Simulation summary

PtFe₂MnB₂ in I4₁md was studied in r²SCAN, where its current spin polarization along the optimal direction equals 28 %, its maximum altermagnetic splitting ΔE_max equals 0.62 eV, its average altermagnetic spin splitting equals 0.146 eV and its E(lowest non-altermagnetic order) − E(lowest altermagnetic order) equals 25.7 meV per magnetic atom. WNiO₄ in I4₁md was studied in r2SCAN+U (remark: not an altermagnet), where its current spin polarization along the optimal direction equals 0.00 %, its maximum altermagnetic splitting ΔE_max equals 0.00 eV and its average altermagnetic spin splitting equals 0.000 eV.